Q: What does r2SCAN+rVV10 give for β-molybdenum(IV) telluride?
A: The volume of the conventional unit cell (12 atoms) is 312.7 Å³ and the volume per atom is 26.06 Å³.

Task: estimate the SevenNet-l3i5 (machine-learned potential) result for tetragonal Co2Ni3 (space group I4/mmm).
Answer: volume of the conventional unit cell 107.3 Å³ and number of formula units Z 2

Q: What does r²SCAN give for rhombohedral Na2O6TeTi (space group R3)?
A: The volume of the conventional unit cell (hexagonal axes, 30 atoms) is 370.8 Å³.

Q: What does r²SCAN give for trigonal Ge2MgSe3 (space group P-3m1)?
A: The volume of the conventional unit cell (Z = 1) is 131.6 Å³.

Q: What does r²SCAN give for monoclinic S2TeZn3 (space group Cc)?
A: The volume of the conventional unit cell (Z = 4) is 535.2 Å³ and the volume per atom is 22.30 Å³.

Task: estimate the r²SCAN result for trigonal MoP4Ta2Ti (space group P3m1).
Answer: volume of the conventional unit cell (Z = 1) 122.8 Å³

Task: estimate the r²SCAN result for orthorhombic O6Os2Ra (space group Cmcm).
Answer: volume of the conventional unit cell (36 atoms) 505.8 Å³ and volume per atom 14.05 Å³

Q: What does LDA give for orthorhombic CoCuNiZr (space group Pmmm)?
A: The volume of the conventional unit cell is 49.89 Å³, the number of atoms in the cell is 4 and the volume per atom is 12.47 Å³.

Q: What does r²SCAN give for monoclinic Al2Fe3Zn (space group C2/m)?
A: The volume of the conventional unit cell is 152.9 Å³ and the number of formula units Z is 2.

Task: estimate the rVV10 result for thio-LISICON Li4GeS4.
Answer: volume of the conventional unit cell (Z = 4) 673.6 Å³

Task: estimate the B3LYP result for rhombohedral Al3Ga2PSb4 (space group R3m).
Answer: volume of the conventional unit cell (hexagonal axes) 850.3 Å³ and number of formula units Z 3

Q: What does PBE+D3(BJ) give for rhombohedral AuF2H2Sc (space group R3m)?
A: The volume of the conventional unit cell (hexagonal axes, 18 atoms) is 243.6 Å³.

Q: What does r²SCAN give for KTl2GaF6 (space group Fm-3m)?
A: The volume of the conventional unit cell (40 atoms) is 676.8 Å³.

Q: What does r²SCAN give for cubic aurous oxide (space group Pn-3m)?
A: The volume of the conventional unit cell (6 atoms) is 105.7 Å³ and the volume per atom is 17.62 Å³.

Task: estimate the PBEsol result for cubic AlMoPtW (space group F-43m).
Answer: volume of the conventional unit cell 240.0 Å³ and number of atoms in the cell 16

Task: estimate the PET-OMAD-S+D3(BJ) (machine-learned potential) result for KNbO3 (space group Amm2).
Answer: volume of the conventional unit cell (Z = 2) 125.7 Å³

Q: What does r²SCAN give for tetragonal Al5PtZn (space group P4/mmm)?
A: The volume of the conventional unit cell is 115.9 Å³, the number of formula units Z is 1 and the volume per atom is 16.55 Å³.

Q: What does r²SCAN give for tetragonal BaBe2Sb2 (space group I4/mmm)?
A: The volume of the conventional unit cell (10 atoms) is 245.5 Å³.

Task: estimate the PBEsol result for ZnY2Cu2 (space group P4/mbm).
Answer: volume of the conventional unit cell 193.3 Å³ and number of atoms in the cell 10

Q: What does PET-OMat-S (machine-learned potential) give for tetragonal CrMoNi2Ti4 (space group P4/mmm)?
A: The volume of the conventional unit cell (Z = 1) is 114.2 Å³ and the volume per atom is 14.28 Å³.

Task: estimate the r²SCAN result for orthorhombic O4SeYb (space group Cmcm).
Answer: volume of the conventional unit cell (Z = 4) 333.4 Å³ and volume per atom 13.89 Å³

Q: What does r²SCAN give for hexagonal C3GaNb4 (space group P6_3/mmc)?
A: The volume of the conventional unit cell (Z = 2) is 206.1 Å³.

Q: What does r²SCAN give for B2 RuHf (space group Pm-3m)?
A: The volume of the conventional unit cell is 33.54 Å³, the number of formula units Z is 1 and the volume per atom is 16.77 Å³.

Q: What does vdW-DF give for tetragonal Ag2BaS2 (space group I4_1/amd)?
A: The volume of the conventional unit cell is 570.7 Å³, the number of atoms in the cell is 20 and the volume per atom is 28.54 Å³.